First-principles data

WC-type MoP, +3.6% [11-20]/[0001] shear strain by r2SCAN+D3(BJ)-ATM -> near-Fermi-level density of states (DOS, window half-width ≈ 0.2 eV) 0.367 states/eV per atom, mean Fermi velocity ⟨vF⟩ 6.439 10⁵ m/s, strain energy 10.51 meV per atom, τ 6.517 GPa
Cr3N2, (0001)-cut slab, around 7 Å in thickness by TM -> near-Fermi-level density of states (DOS, window half-width ≈ 0.2 eV) 0.946 states/eV per atom
Au3Pd (P63/mmc), on the lattice of Au3Cu by AM05 -> near-Fermi-level density of states (DOS, window half-width ≈ 0.2 eV) 0.305 states/eV per atom
MoNi3 (R-3m) by DFT-LDA -> near-Fermi-level density of states (DOS, window half-width ≈ 0.2 eV) 1.623 states/eV per atom, mean Fermi velocity ⟨vF⟩ 2.369 10⁵ m/s, spin polarisation near the Fermi level -36.20 %, maximum local spin moment 0.368 Bohr magnetons
NbMo4Pt2Rh (P-4m2) by DFT (PBEsol) -> near-Fermi-level density of states (DOS, window half-width ≈ 0.2 eV) 0.891 states/eV per atom, Hill-averaged shear modulus GH 77.08 GPa, isotropic Young's modulus in the Voigt–Reuss–Hill (VRH) scheme 210.9 GPa, C11 471.5 GPa, C12 137.9 GPa, C13 174.2 GPa
NiCu2Si (I4/mmm) by BLYP -> near-Fermi-level density of states (DOS, window half-width ≈ 0.2 eV) 0.370 states/eV per atom, mean Fermi velocity ⟨vF⟩ 6.507 10⁵ m/s
Ir3Ni (P4/mmm), in the unit cell of Pt3Ni by MS-B86bl -> near-Fermi-level density of states (DOS, window half-width ≈ 0.2 eV) 1.123 states/eV per atom, mean Fermi velocity ⟨vF⟩ 4.101 10⁵ m/s
V4Cr2Mn3 (P-3m1) by DFT (PBEsol) -> near-Fermi-level density of states (DOS, window half-width ≈ 0.2 eV) 0.616 states/eV per atom, Hill-averaged shear modulus GH 117.2 GPa, isotropic Young's modulus in the Voigt–Reuss–Hill (VRH) scheme 305.4 GPa, C11 411.7 GPa, C12 172.5 GPa, C13 197.1 GPa
Zr2CoZn (P4/mmm), on the lattice of Ti2CoZn by rMS-RPBEl -> near-Fermi-level density of states (DOS, window half-width ≈ 0.2 eV) 0.717 states/eV per atom, mean Fermi velocity ⟨vF⟩ 3.375 10⁵ m/s
InBiS2 (R-3m), +2.4% biaxial strain in the (0001) plane, other dimensions held by WC -> near-Fermi-level density of states (DOS, window half-width ≈ 0.2 eV) 0.154 states/eV per atom, mean Fermi velocity ⟨vF⟩ 10.48 10⁵ m/s, strain energy 11.01 meV per atom, mean in-plane normal stress in the tension-positive convention 2.682 GPa
In2Al3N3P2 (R3m), ε_[0001] = +3%, uniaxial by r2SCAN meta-GGA -> near-Fermi-level density of states (DOS, window half-width ≈ 0.2 eV) 0.080 states/eV per atom, strain energy 10.21 meV per atom, longitudinal stress in uniaxial tension (+) or compression (−) 6.995 GPa
NiAgBi4 (P4/mmm) by DFT (PBEsol) -> near-Fermi-level density of states (DOS, window half-width ≈ 0.2 eV) 0.396 states/eV per atom
(110) YScPd2 surface (Fm-3m), 4.8-Å-thick slab by HSE06 hybrid DFT -> near-Fermi-level density of states (DOS, window half-width ≈ 0.2 eV) 0.582 states/eV per atom
PdAuAg2Ga6 (P2) by SCAN -> near-Fermi-level density of states (DOS, window half-width ≈ 0.2 eV) 0.310 states/eV per atom
Pb3ZnSTe3 (R3m), in the unit cell of Hg3ZnSTe3 by HSE06 hybrid DFT -> near-Fermi-level density of states (DOS, window half-width ≈ 0.2 eV) 0.070 states/eV per atom
BaMgHg2Al2 (P-3m1) by r2SCAN meta-GGA -> near-Fermi-level density of states (DOS, window half-width ≈ 0.2 eV) 0.413 states/eV per atom